First-principles data

| Formula | Symmetry | Case | Functional | CRTA Seebeck coefficient α at nh = 10¹⁹ cm⁻³ and T = 900 K [uV/K] | Hole inertial (conductivity) effective mass at 900 K for p = 10¹⁹ cm⁻³ [m_0] | Fermi surface complexity factor at a hole concentration of 10¹⁹ cm⁻³ and 900 K | Maximum p-type power factor at 900 K (τ = 10 fs) [μW/(cm K²)] | Doping-optimized p-type power factor along the most favorable axis at 900 K for a 10 fs scattering time [μW/(cm K²)] | p-type power factor anisotropy at 900 K (best-axis peak over worst-axis value at the same doping) |
|---|---|---|---|---|---|---|---|---|---|
| Ag3AuIn2Ga2Te8 | P-4 | temperature: 900, bands: hse06, doping: 19 | Boltzmann transport at a constant relaxation time (r2SCAN's bands fitted to HSE06's, with spin-orbit coupling) | 397 | 0.56 | 1.5 | 24.3 | 27.0 | 1.4 |